{"compound": "ZrCo2As2(100)", "space_group": "P4/nmm", "system": "4.0 Å slab", "method": "PBEsol", "surface energy σ [J m-2]": 1.1}
{"compound": "CsAuSe", "space_group": "Cmcm", "system": "300 K", "method": "r2SCAN+rVV10", "isochoric heat capacity per unit volume [MJ/(m³ K)]": 1.16, "third-order anharmonic force in classically sampled thermal configurations as a percent of the harmonic force": 25}